Simulation summary

According to DFT (PBE), TaNbCo6 (space group P4/mmm) has a unit cell volume of 95.78 Å³ and a number of formula units Z of 1.

At the TM level, trigonal AlBiHK (space group No. 156) shows a unit cell volume of 101.0 Å³ and a number of atoms in the cell of 4.

According to r2SCAN+rVV10, monoclinic InSc$_{3}$Se$_{4}$ (space group No. 12) has a cell volume V (Z = 8) of 1485 Å³ and a volume per atom of 23.21 Å³.

At the r2SCAN meta-GGA level, cubic CsLaNaO$_{6}$Ru (space group No. 216) shows a unit cell volume of 624.4 Å³ and a number of atoms in the cell of 40.

According to DFT (PBEsol), triclinic Ca$_{5}$In (space group No. 2) has a conventional cell volume of 214.3 Å³ and a number of atoms in the cell of 6.

According to r2SCAN meta-GGA, tetragonal AlF$_{3}$ (space group No. 84) has a volume of the unit cell (Z = 4) of 177.1 Å³.

At the r2SCAN meta-GGA level, rhombohedral ClLu$_{3}$O$_{4}$ (space group No. 166) shows a conventional cell volume (hexagonal axes, 24 atoms) of 359.3 Å³.

At the DFT-LDA level, Ir2Se3Te (space group P3m1) shows a conventional cell volume of 124.6 Å³ and a number of formula units Z of 1.

At the DFT-LDA level, sphalerite-type CdTe shows a unit-cell volume of 265.3 Å³ and a number of atoms in the cell of 8.

At the DFT (PBEsol) level, trigonal ordered GaP$_{0.5}$Sb$_{0.5}$ (space group No. 156) shows a cell volume (4 atoms) of 96.59 Å³ and a volume per atom of 24.15 Å³.

According to r2SCAN meta-GGA, Ag3In4 (space group C2/m) has a volume of the unit cell (14 atoms) of 327.6 Å³.

At the BEEF-vdW level, trigonal AlAuNiZr (space group No. 164) shows a unit cell volume (8 atoms) of 136.1 Å³.

At the MACE-MPA-0 (machine-learned potential) level, tetragonal As$_{2}$U (space group No. 129) shows a volume of the conventional unit cell (Z = 2) of 127.1 Å³.

According to r2SCAN+SOC, cubic Rh$_{3}$Sb (space group No. 221) has a volume of the conventional unit cell of 60.64 Å³ and a number of formula units Z of 1.

At the EAM (force field) level, orthorhombic Fe$_{6}$MoTi$_{5}$ (space group No. 71) shows a cell volume of 335.3 Å³ and a number of formula units Z of 2.

According to PET-OMAD-S (machine-learned potential), CuAu-type BiNa has a unit cell volume (2 atoms) of 55.57 Å³.

At the vdW-DF-C09 level, Pb2ZrNbO6 (space group P4mm) shows a cell volume V (10 atoms) of 138.3 Å³.

At the DFT (PBE) level, monoclinic MgP$_{4}$ (space group No. 14) shows a unit cell volume (Z = 2) of 199.9 Å³ and a volume per atom of 19.99 Å³.

According to DFT (PBEsol), monoclinic Cd$_{3}$Pb$_{4}$S$_{2}$Se$_{4}$Te (space group No. 8) has a cell volume V of 737.3 Å³ and a number of atoms in the cell of 28.

At the r2SCAN meta-GGA level, ThRu3Si2 (space group P6/mmm) shows a unit cell volume of 98.22 Å³ and a number of atoms in the cell of 6.

At the r2SCAN meta-GGA level, trigonal Cs$_{2}$O$_{7}$Tl$_{4}$ (space group No. 162) shows a cell volume V (Z = 1) of 233.5 Å³ and a volume per atom of 17.96 Å³.

At the r2SCAN meta-GGA level, tetragonal AsBaBrMg (space group No. 129) shows a volume of the unit cell (8 atoms) of 236.1 Å³.

At the DFT (PBE) level, orthorhombic CoOPbS (space group No. 63) shows a volume of the conventional unit cell of 286.2 Å³ and a number of atoms in the cell of 16.

According to r2SCAN meta-GGA, tetragonal Au$_{3}$GaSe$_{4}$ (space group No. 121) has a unit cell volume (16 atoms) of 398.8 Å³.